Rh4IrPtAl6 (P4/mmm)
functional: AM05
remark: doubtful: it includes the strain energy of another functional's geometry
ΔE_f: -1.02 eV/atom

orthorhombic ReMg3N4 (#31)
functional: r²SCAN
ΔE_f: -0.77 eV/atom

trigonal IrSF (#156)
functional: r2SCAN+D3(BJ)
ΔE_f: -1.00 eV/atom

Sb2S3 (P-1)
functional: r2SCAN+rVV10
ΔE_f: -0.28 eV/atom
experimental value: Sb2S3 (Pnma): formation enthalpy -36 kcal/mol (298 K)

Al5As4Sb (I-4)
functional: GGA-PBEsol
ΔE_f: -0.36 eV/atom

Rb2PtNp3O12 (R-3m)
functional: r²SCAN
ΔE_f: -2.49 eV/atom

Np5PS4 (I4/m)
functional: r²SCAN
ΔE_f: -1.98 eV/atom

tetragonal AlHf2 (#139)
functional: OFR2
ΔE_f: -0.27 eV/atom

BeBiP (Pbcm)
functional: r2SCAN+rVV10
ΔE_f: -0.13 eV/atom

rocksalt neptunium mononitride
functional: r²SCAN
remark: doubtful
ΔE_f: -1.64 eV/atom
experimental value: formation enthalpy -305 kJ/mol (298.15 K, assessed value, from vaporisation data near 2000 K, vapour pressure measurements)

orthorhombic FeLuO3
functional: LAK
ΔE_f: -2.83 eV/atom

tetragonal ZnNa2Ge2Se6 (#140)
functional: LAK
ΔE_f: -0.72 eV/atom